First-principles data

crystal; symmetry; method; result
niobium gallium carbide; No. 160; DFT-r2SCAN; "n(Nb 4d) per atom summed over filled states 4.1; band center ε_4d − EF of occupied Nb states -3.22 eV; n(Ga 4s) per atom summed over filled states 1.1; band center ε_4s − EF of occupied Ga states -6.43 eV; n(Ga 4p) per atom summed over filled states 2.1; band center ε_4p − EF of occupied Ga states -2.98 eV"
Zr3Rh2Ag; No. 123; DFT-r2SCAN; "n(Zr 4d) per atom summed over filled states 3.0; band center ε_4d − EF of occupied Zr states -2.57 eV; n(Rh 4d) per atom summed over filled states 8.3; band center ε_4d − EF of occupied Rh states -3.26 eV; n(Ag 4d) per atom summed over filled states 9.7; band center ε_4d − EF of occupied Ag states -5.45 eV"
Ni4ZnSn; C2/m; DFT-r2SCAN; "n(Sn 5p) per atom summed over filled states 3.2; band center ε_5p − EF of occupied Sn states -4.55 eV"
Cs2CrCl4F2; No. 12; r²SCAN+U+rVV10; "n(Cs 5p) per atom summed over filled states 6.0; normalized first moment of the occupied Cs 5p projected density of states about the VBM -5.98 eV; n(Cr 3d) per atom summed over filled states 4.0; normalized first moment of the occupied Cr 3d projected density of states about the VBM -2.90 eV; n(Cl 3p) per atom summed over filled states 5.5; normalized first moment of the occupied Cl 3p projected density of states about the VBM -1.32 eV"